DFT results

Pt3Si (space group C2/m) was studied in DFT (PBEsol), where its unit cell volume (Z = 4) equals 233.6 Å³ and its volume per atom equals 14.60 Å³.
Ga5AlNAs5 (space group Pm) was studied in PET-OMat-S (machine-learned potential), where its cell volume V equals 253.7 Å³ and its number of atoms in the cell equals 12.
Within r2SCAN meta-GGA, Na2Eu(CO3)F3 (space group Pbca) is found to have a unit-cell volume (Z = 8) of 999.2 Å³.
Ge2Mo3C3Sn2 (space group P3m1) was studied in rev-vdW-DF2, where its volume of the conventional unit cell (10 atoms) equals 176.2 Å³.
Within r2SCAN meta-GGA, Mg5PdAl3 (space group P-62m) is found to have a cell volume V (Z = 1) of 171.6 Å³.
Within DFT (PBEsol), ScIn2AlN4 (space group R-3m) is found to have a volume of the conventional unit cell (hexagonal axes, 24 atoms) of 268.4 Å³ and a volume per atom of 11.18 Å³.
ordered PtSe1.5S0.5 (space group P2/m) was studied in rev-vdW-DF2, where its volume of the unit cell (12 atoms) equals 251.0 Å³ and its volume per atom equals 20.92 Å³.
C8H6N2O2Te4 (space group P-1) was studied in rVV10, where its volume of the unit cell (Z = 1) equals 322.1 Å³.
Within rVV10, Ga7AlS8 (space group P3m1) is found to have a unit-cell volume of 357.8 Å³ and a number of formula units Z of 1.
Sn2WO5 (space group C2/m) was studied in PET-MAD-S 1.6 (machine-learned potential), where its unit cell volume (Z = 4) equals 534.0 Å³ and its volume per atom equals 16.69 Å³.
Within r2SCAN meta-GGA, Hf2Ge (space group I4/mcm) is found to have a cell volume (12 atoms) of 229.1 Å³.
Zn3SeTe2 (space group P-4m2) was studied in r2SCAN meta-GGA, where its volume of the unit cell (12 atoms) equals 318.6 Å³.
Within r2SCAN meta-GGA, CsNb(PO4)2 (space group P21/m) is found to have a volume of the conventional unit cell (24 atoms) of 412.6 Å³ and a volume per atom of 17.19 Å³.
Within MACE-MPA-0 (machine-learned potential), WNbMo3 (space group R3m) is found to have a cell volume (hexagonal axes) of 243.4 Å³ and a number of formula units Z of 3.
La2Pt2O5 (space group P42/m) was studied in r2SCAN meta-GGA, where its conventional cell volume equals 255.2 Å³ and its number of atoms in the cell equals 18.
Ba4PbSn5O15 (space group P4/mmm) was studied in DFT (PBE), where its volume of the unit cell equals 364.1 Å³ and its number of atoms in the cell equals 25.
WPt (space group P4/mmm) was studied in r2SCAN meta-GGA, where its cell volume V (Z = 1) equals 30.54 Å³.
BSb (space group F-43m) was studied in DFT (PBE), where its cell volume (Z = 4) equals 146.7 Å³ and its volume per atom equals 18.34 Å³.
Ta3Re4Si (space group Pmmm) was studied in PET-OMat-S (machine-learned potential), where its unit cell volume (8 atoms) equals 126.2 Å³.
RuAgCu2 (space group Pmm2) was studied in DFT-LDA, where its unit cell volume (Z = 1) equals 52.02 Å³.
Within r2SCAN+D3(BJ), Mg2Al2Se5 (space group P-3m1) is found to have a unit cell volume of 206.3 Å³ and a number of formula units Z of 1.
HfNbNi6 (space group P-6m2) was studied in DFT (PBEsol), where its unit-cell volume equals 97.01 Å³ and its number of atoms in the cell equals 8.
Within r2SCAN+rVV10, PbCdTe2 (space group P3m1) is found to have a cell volume of 271.0 Å³ and a number of formula units Z of 2.
H4CrNBr3 (space group P63) was studied in r2SCAN meta-GGA, where its cell volume V equals 307.4 Å³, its number of atoms in the cell equals 18 and its volume per atom equals 17.08 Å³.
Zr2InC MAX phase was studied in r2SCAN meta-GGA, where its unit cell volume equals 147.3 Å³ and its number of formula units Z equals 2.
Zr5Ge3 (space group P63/mcm) was studied in r2SCAN meta-GGA, where its unit cell volume equals 317.8 Å³ and its number of formula units Z equals 2.
Within r2SCAN meta-GGA, ZrSn2O6 (space group Pbcn) is found to have a cell volume of 435.6 Å³ and a number of atoms in the cell of 36.
Zr3GeP (space group P-1) was studied in r2SCAN meta-GGA, where its cell volume (20 atoms) equals 403.4 Å³.
Within PBE+D3(BJ), Li3LaBi2 (space group P-3m1) is found to have a unit cell volume of 140.2 Å³ and a number of atoms in the cell of 6.
weberite-type Sm3TaO7 (space group Cmcm) was studied in HSE06 hybrid DFT, where its unit cell volume (Z = 4) equals 614.2 Å³.
BaSrCd2 (space group Fm-3m) was studied in DFT (PBE), where its volume of the unit cell equals 580.5 Å³, its number of formula units Z equals 4 and its volume per atom equals 36.28 Å³.
SrRuO4 (space group I41/a) was studied in r2SCAN meta-GGA, where its unit cell volume (24 atoms) equals 349.9 Å³.